Calculated properties

r2SCAN predicts that Zr4In3 (space group P6/mmm) has a cell volume of 155.2 Å³ and a number of formula units Z of 1.
PET-OMat-S (machine-learned potential) gives hexagonal silica (SiO2) (space group P6_422) a unit cell volume of 126.2 Å³ and a number of atoms in the cell of 9.